Computed values

According to DFT-PBEsol, iron monoboride (Pnma) has a net magnetic moment of 1.11 μB per formula unit.
According to r2SCAN+rVV10, RbZn4As3 (R-3m) has a magnetic moment per formula unit of 0.00 μB.
According to optB88-vdW, LaMnTiGe2 (I-4m2) (remark: other calculations of this phase find no net moment) has a net moment of 1.67 μB/formula unit.
According to DFT-PBEsol, cubic Laves phase erbium dialuminide (remark: other calculations of this phase find no net moment) has a net moment of 2.50 μB/formula unit.
At the DFT-PBE level, Ni6B2Pb5 (P-62m) shows a total spin moment of 0.00 μB/formula unit.
At the DFT-r2SCAN level, CoRhGe2 (P21/c) shows a total magnetic moment of 0.00 μB per formula unit.
At the DFT-r2SCAN level, LiTaRhIn (F-43m) shows a total magnetic moment of 0.00 μB per formula unit.
According to DFT-r2SCAN, SmNi2Sn2 (P4/nmm) (remark: 4f moments left out) has a total magnetic moment per formula unit of 0.00 μB.
According to r2SCAN+rVV10, NaPrF4 (P1) (remark: 4f moments left out) has a net magnetic moment of 0.00 μB per formula unit.
According to r2SCAN+U, Ba2Sr2Ni8V7MoO32 (C2) has a net moment per formula unit of 0.00 μB.
At the optB86b-vdW level, Ca2VO3 (C2/m) shows a total spin moment of 0.00 μB per formula unit.
According to DFT-PBE, Tm3NiGe5 (R32) (remark: 4f moments left out) has a total spin moment of 0.00 μB/formula unit.
At the r2SCAN+rVV10 level, HfSn2S6 (P-31m) shows a net magnetic moment of 0.00 μB per formula unit.
At the r2SCAN+rVV10 level, C14H28MnN2O12S2 (P-1) shows a total spin moment of 5.00 μB/formula unit.
At the DFT-r2SCAN level, RuBi3 (Im-3) shows a total spin moment of 0.00 μB per formula unit.
At the DFT (LDA) level, NpB2Ge (R-3m) (remark: another spin order may be lower) shows a total magnetic moment of 3.43 μB per formula unit.
At the HSEsol level, SrSn3Se4 (Pm) shows a total magnetic moment of 0.00 μB/formula unit.
According to DFT-r2SCAN, YTaGe (P4/nmm) has a total spin moment of 0.67 μB/formula unit.
At the DFT-PBEsol level, ZnCuSn2O6 (R3) (remark: another spin order may be lower) shows a total spin moment of 1.0 μB/formula unit.
According to DFT (LDA), Ti2V3C4 (C2/m) has a total magnetic moment per formula unit of 0.00 μB.
According to DFT-r2SCAN, NbZnAlSi (P4/nmm) has a net magnetic moment of 0.00 μB/formula unit.
According to DFT-r2SCAN, PdCo2PtIn2 (P3m1) (remark: doubtful: the cells may differ in a second way, such as a distortion that only some of them made, so their differences needn't come from the stated change; another spin order may be lower) has a net moment m per formula unit of 3.66 μB.
According to DFT (LDA), Nb3VO8 (Immm) (remark: another spin order may be lower) has a net moment m per formula unit of 2.17 μB.
According to DFT-r2SCAN, Th3Si4H2 (P-62m) has a net moment m per formula unit of 0.00 μB.
According to r2SCAN+rVV10, BeCN2 (Pbcm) has a total spin moment of 0.00 μB/formula unit.
At the DFT-PBEsol level, CsSc3Ru2Sn (I4/mmm) shows a magnetic moment of 0.00 μB/formula unit.
At the PBE+D3 level, β-pyrochlore CsOs2O6 shows a magnetic moment of 0.00 μB per formula unit.
At the HSEsol level, Cd16Zn15InPTe31 (Cm) shows a net moment per formula unit of 0.00 μB.
At the DFT-r2SCAN level, YFe4As12 (Im-3) shows a net moment m per formula unit of 0.96 μB.
According to r2SCAN+rVV10, AuSbAs (P2_13) has a total spin moment of 0.00 μB/formula unit.
At the DFT-PBEsol level, Co3Cu5 (R-3m) (remark: the magnetic order is undecided) shows a magnetic moment of 0.00 μB/formula unit.
At the DFT-r2SCAN level, Li4Fe5MoO10 (P1) shows a magnetic moment of 0.00 μB/formula unit.